Q: What does DFT-HSE06 give for GaAl3As4 (space group P63mc)?
A: The total moment μ_tot is 0.00 μB per formula unit.

Task: estimate the DFT-HSE06 result for Sr9Ag2Zn4O14 (space group C2/m).
Answer: total moment μ_tot 0.00 μB per formula unit

Q: What does DFT-r2SCAN give for Cu1 O12 Pd7 (space group No. 10)?
A: The total moment μ_tot is 0.51 μB per formula unit.

Q: What does DFT-r2SCAN give for FeCo3 (space group Pm-3m)?
A: The total moment μ_tot is 8.13 μB per formula unit.

Task: estimate the DFT-HSE06 result for Co1 O12 Y6 (space group No. 148) (remark: another spin order may be lower).
Answer: total moment μ_tot 3.00 μB per formula unit

Q: What does PBE0 give for gamma-nickel orthosilicate (remark: in its own antiferromagnetic order)?
A: The total moment μ_tot is 0.00 μB per formula unit.

Task: estimate the WC result for Co5In3 (space group Im-3m) (remark: another spin order may be lower).
Answer: total moment μ_tot 5.39 μB per formula unit

Q: What does DFT-r2SCAN give for Co1 Na5 O2 S1 (space group No. 123)?
A: The total moment μ_tot is 0.00 μB per formula unit.